Calculated properties

According to r2SCAN with HSE06 band edges, an interstitial H atom in Ag2Al2SSe3 (space group C2, monoclinic) (under the most favorable growth conditions for the defect) has an energy of formation for net charge +1 with the electron chemical potential at the VBM of 0.42 eV, an energy of formation for net charge 0 with the electron chemical potential at the VBM of 2.25 eV and an energy of formation for net charge -1 with the electron chemical potential at the VBM of 3.46 eV.
According to r2SCAN with HSE06 band edges, a F-on-O substitution in O4Sn2Ti (space group P4_2/mbc, tetragonal) (lattice site 8h, frac. coords 0.1 0.62 0, in the growth limit where the defect forms most readily) has an energy of formation for net charge +1 with the electron chemical potential at the VBM of -0.81 eV and an energy of formation for net charge 0 with the electron chemical potential at the VBM of 0.59 eV.
According to r2SCAN+rVV10 with HSE06 band edges, a Tb-on-La substitution in NaCl-type LaP (under the most favorable growth conditions for the defect) has an energy of formation for net charge 0 with the electron chemical potential at the VBM of 0.24 eV.
According to r2SCAN+rVV10 with HSE06 band edges, an As-on-Se substitution in Se2Si (space group P2_1/c, monoclinic) (site 4e, (x, y, z) = (0.42, 0.17, 0.4), μ limit with the lowest defect E_form) has an energy of formation for net charge +1 with the electron chemical potential at the VBM of 0.75 eV, an energy of formation for net charge 0 with the electron chemical potential at the VBM of 1.05 eV and an energy of formation for net charge -1 with the electron chemical potential at the VBM of 2.59 eV.
At the r2SCAN with HSE06 band edges level, F on O's site in Cu2O (space group Pn-3m) (in the growth that favours it most) shows an energy of formation for net charge -1 with the electron chemical potential at the VBM of 2.36 eV.
According to r2SCAN with HSE06 band edges, the Ge vacancy in GeMgP2 (space group I-42d, tetragonal) (under the most favorable growth conditions for the defect) (remark: further charges may be stable) has an energy of formation for net charge -3 with the electron chemical potential at the VBM of 8.52 eV and an energy of formation for net charge -4 with the electron chemical potential at the VBM of 10.67 eV.
At the r2SCAN+rVV10 with HSE06 band edges level, a N-on-Se substitution in SbSe3Y (space group P2_1/m, monoclinic) (site 2e, (x, y, z) = (0.1, 0.25, 0.66), μ limit with the lowest defect E_form) shows an energy of formation for net charge 0 with the electron chemical potential at the VBM of 2.65 eV and an energy of formation for net charge -1 with the electron chemical potential at the VBM of 2.68 eV.
At the r2SCAN with HSE06 band edges level, S on As's site in SrGa2As2 (space group P2/m) (site 2n at 0.24 0.5 0.02, in the growth that favours it most) (remark: further charges may be stable) shows an energy of formation for net charge +1 with the electron chemical potential at the VBM of 1.31 eV and an energy of formation for net charge -1 with the electron chemical potential at the VBM of 2.82 eV.
According to r2SCAN with HSE06 band edges, C on P's site in BeSnAsP (space group I212121) (in the growth that favours it most) has an energy of formation for net charge 0 with the electron chemical potential at the VBM of 2.84 eV and an energy of formation for net charge -1 with the electron chemical potential at the VBM of 2.87 eV.
At the r2SCAN+rVV10 with HSE06 band edges level, a C-on-Sb substitution in AlGaInSb3 (space group Imm2, orthorhombic) (Wyckoff position 2b at (0, 0.5, 0.59), most favourable chemical potential limit for the defect) shows an energy of formation for net charge 0 with the electron chemical potential at the VBM of 2.74 eV and an energy of formation for net charge -1 with the electron chemical potential at the VBM of 2.76 eV.
According to r2SCAN with HSE06 band edges, a F-on-O substitution in Ba3Bi2O16P4 (space group C2/c, monoclinic) (at (0.07, 0.09, 0.05), Wyckoff 8f, defect E_form minimized over allowed chemical potentials) has an energy of formation for net charge +1 with the electron chemical potential at the VBM of -2.52 eV, an energy of formation for net charge 0 with the electron chemical potential at the VBM of 1.38 eV and an energy of formation for net charge -1 with the electron chemical potential at the VBM of 5.67 eV.
According to r2SCAN+rVV10 with HSE06 band edges, an As-on-Se antisite in monoclinic As2Se3 (space group P2_1/c, monoclinic) (site 4e, (x, y, z) = (0.13, 0.62, 0.6), μ limit with the lowest defect E_form) (remark: further charges may be stable) has an energy of formation for net charge +1 with the electron chemical potential at the VBM of 0.12 eV, an energy of formation for net charge 0 with the electron chemical potential at the VBM of 0.87 eV and an energy of formation for net charge -1 with the electron chemical potential at the VBM of 1.84 eV.
According to r2SCAN with HSE06 band edges, a Sc interstitial in delafossite AgO2Sc (in equilibrium with the competing phases the host would decompose into) has an energy of formation for net charge +3 with the electron chemical potential at the VBM of 2.26 eV, an energy of formation for net charge +2 with the electron chemical potential at the VBM of 4.40 eV, an energy of formation for net charge +1 with the electron chemical potential at the VBM of 6.70 eV, an energy of formation for net charge 0 with the electron chemical potential at the VBM of 9.52 eV, an energy of formation for net charge -1 with the electron chemical potential at the VBM of 12.39 eV and an energy of formation for net charge -2 with the electron chemical potential at the VBM of 15.66 eV.
According to r2SCAN+rVV10 with HSE06 band edges, the O vacancy in B2F2O3Sn (space group P31m, trigonal) (under the most favorable growth conditions for the defect) (remark: further charges may be stable) has an energy of formation for net charge +2 with the electron chemical potential at the VBM of -2.39 eV, an energy of formation for net charge +1 with the electron chemical potential at the VBM of 0.53 eV, an energy of formation for net charge 0 with the electron chemical potential at the VBM of 3.04 eV, an energy of formation for net charge -1 with the electron chemical potential at the VBM of 7.88 eV and an energy of formation for net charge -2 with the electron chemical potential at the VBM of 12.18 eV.
At the r2SCAN with HSE06 band edges level, the Sc vacancy in zircon O4ScV (under the most favorable growth conditions for the defect) shows an energy of formation for net charge +1 with the electron chemical potential at the VBM of 5.17 eV, an energy of formation for net charge 0 with the electron chemical potential at the VBM of 6.67 eV, an energy of formation for net charge -1 with the electron chemical potential at the VBM of 7.57 eV and an energy of formation for net charge -3 with the electron chemical potential at the VBM of 10.82 eV.
At the r2SCAN+rVV10 with HSE06 band edges level, Li vacancy in Cs2LiScCl6 (space group R-3m) (in the growth that favours it most) (remark: further charges may be stable) shows an energy of formation for net charge +1 with the electron chemical potential at the VBM of 1.66 eV, an energy of formation for net charge 0 with the electron chemical potential at the VBM of 1.15 eV and an energy of formation for net charge -1 with the electron chemical potential at the VBM of 2.58 eV.
At the r2SCAN with HSE06 band edges level, an Al-on-Zn substitution in O5Sn2Zn (space group Cmcm, orthorhombic) (under the most favorable growth conditions for the defect) (remark: further charges may be stable) shows an energy of formation for net charge +1 with the electron chemical potential at the VBM of -2.31 eV.
According to r2SCAN+rVV10 with HSE06 band edges, a Mg-on-La substitution in Br2LaS2Sb (space group P2_1/c, monoclinic) (site 4e, (x, y, z) = (0.38, 0.62, 0.26), μ limit with the lowest defect E_form) (remark: further charges may be stable) has an energy of formation for net charge +1 with the electron chemical potential at the VBM of 1.30 eV and an energy of formation for net charge -1 with the electron chemical potential at the VBM of 2.52 eV.
According to r2SCAN with HSE06 band edges, Li on Ca's site in NaCaSiO3(OH) (space group P21) (in the growth that favours it most) (remark: further charges may be stable) has an energy of formation for net charge 0 with the electron chemical potential at the VBM of 1.69 eV and an energy of formation for net charge -1 with the electron chemical potential at the VBM of 3.64 eV.
At the r2SCAN with HSE06 band edges level, a Mg interstitial in MgS2Zn (space group Pmc2_1, orthorhombic) (under the most favorable growth conditions for the defect) shows an energy of formation for net charge +2 with the electron chemical potential at the VBM of -2.41 eV.
At the r2SCAN with HSE06 band edges level, an interstitial H atom in Al4GeO8 (space group C2/m, monoclinic) (under the most favorable growth conditions for the defect) shows an energy of formation for net charge +1 with the electron chemical potential at the VBM of -2.08 eV and an energy of formation for net charge -1 with the electron chemical potential at the VBM of 6.88 eV.
At the r2SCAN with HSE06 band edges level, Y on Ca's site in Ca2Ge (space group Fm-3m) (in the growth that favours it most) shows an energy of formation for net charge +1 with the electron chemical potential at the VBM of -0.78 eV and an energy of formation for net charge 0 with the electron chemical potential at the VBM of 0.23 eV.
At the r2SCAN+rVV10 with HSE06 band edges level, an Al interstitial in Al2As3In (space group Cc, monoclinic) (under the most favorable growth conditions for the defect) (remark: further charges may be stable) shows an energy of formation for net charge +3 with the electron chemical potential at the VBM of 0.66 eV, an energy of formation for net charge +2 with the electron chemical potential at the VBM of 1.52 eV, an energy of formation for net charge +1 with the electron chemical potential at the VBM of 2.73 eV and an energy of formation for net charge 0 with the electron chemical potential at the VBM of 4.75 eV.
At the r2SCAN+rVV10 with HSE06 band edges level, the Bi vacancy in AgBi2ClSe3 (space group P2_1/m, monoclinic) (site 2e, (x, y, z) = (0.19, 0.25, 0.93), μ limit with the lowest defect E_form) shows an energy of formation for net charge +1 with the electron chemical potential at the VBM of 1.18 eV, an energy of formation for net charge -1 with the electron chemical potential at the VBM of 2.19 eV and an energy of formation for net charge -3 with the electron chemical potential at the VBM of 2.86 eV.